DFT results

Mg₂Ni₃As (magnesium nickel arsenide) [P6₃/mmc, No. 194] was studied in r²SCAN, where its bandwidth of hyperbolic dispersion equals 0.00 eV and its average interband contribution to Im(ε) in the 800–2500 nm range equals 42.
Y₄NbN₅ (yttrium niobium nitride) [I4, No. 79] was studied in r²SCAN, where its bandwidth of hyperbolic dispersion equals 0.00 eV and its average interband contribution to Im(ε) in the 800–2500 nm range equals 9.2.
LaPtZnAl₂ intermetallic [P4/nmm, No. 129] was studied in r²SCAN, where its bandwidth of hyperbolic dispersion equals 0.00 eV and its average interband contribution to Im(ε) in the 800–2500 nm range equals 38.
HfInH (hafnium indium hydride) [P-6m2, No. 187] was studied in r²SCAN, where its bandwidth of hyperbolic dispersion equals 0.00 eV and its average interband contribution to Im(ε) in the 800–2500 nm range equals 12.
Within r²SCAN, Mg6ZnGa [I4/mmm] is found to have a bandwidth of hyperbolic dispersion of 0.00 eV and an average interband contribution to Im(ε) in the 800–2500 nm range of 57.
Within r²SCAN, Pt5In [C2/m] is found to have a bandwidth of hyperbolic dispersion of 0.00 eV and an average interband contribution to Im(ε) in the 800–2500 nm range of 55.
Within r²SCAN, Zn₉In₃Ga₂ intermetallic [Immm, No. 71] is found to have a bandwidth of hyperbolic dispersion of 0.00 eV and an average interband contribution to Im(ε) in the 800–2500 nm range of 81.
PdPtBi intermetallic [C2/m, No. 12] was studied in r²SCAN, where its bandwidth of hyperbolic dispersion equals 0.00 eV and its average interband contribution to Im(ε) in the 800–2500 nm range equals 43.
Within r²SCAN, CaCuZn [Pmma] is found to have a bandwidth of hyperbolic dispersion of 0.00 eV and an average interband contribution to Im(ε) in the 800–2500 nm range of 24.
TaSe₂ (tantalum selenide) [R-3m, No. 166] was studied in r2SCAN+rVV10, where its bandwidth of hyperbolic dispersion equals 0.45 eV and its average interband contribution to Im(ε) in the 800–2500 nm range equals 13.
Within r²SCAN, YMg14Ni [Amm2] is found to have a bandwidth of hyperbolic dispersion of 0.00 eV and an average interband contribution to Im(ε) in the 800–2500 nm range of 74.
Within r²SCAN, Y₂Cu₇In₃ intermetallic [P2/m, No. 10] is found to have a bandwidth of hyperbolic dispersion of 0.00 eV and an average interband contribution to Im(ε) in the 800–2500 nm range of 36.
LaPd₂Al₂ intermetallic [P4/nmm, No. 129] was studied in r²SCAN, where its bandwidth of hyperbolic dispersion equals 0.00 eV and its average interband contribution to Im(ε) in the 800–2500 nm range equals 40.
CaYAu6 [C2/m] was studied in r²SCAN, where its bandwidth of hyperbolic dispersion equals 0.00 eV and its average interband contribution to Im(ε) in the 800–2500 nm range equals 38.
LaCuZnAl₂ intermetallic [Imm2, No. 44] was studied in r²SCAN, where its bandwidth of hyperbolic dispersion equals 0.00 eV and its average interband contribution to Im(ε) in the 800–2500 nm range equals 30.
Pd₅InBi intermetallic [P4/mmm, No. 123] was studied in r²SCAN, where its bandwidth of hyperbolic dispersion equals 0.00 eV and its average interband contribution to Im(ε) in the 800–2500 nm range equals 54.